Calculated properties

Crystal; Symmetry; Case; Functional; Result
C54 TiSi2; Fddd; at 6 GPa; optB88-vdW; DOS within ~0.2 eV of E_F 0.365 states/eV per atom
K₂PdSb₂; Cmcm, no. 63; -; r²SCAN+rVV10; maximum zone-center phonon frequency without the nonanalytic correction 231 cm^-1
TaMoC2; P4/mmm; -; DFT-PBE; θ_D from elastic constants 629.8 K
Ru: the Ru(0001) surface with 2 C and 2 O added, structure d13577; -; -; DFT-r2SCAN; energy relative to the starting structure -0.63 eV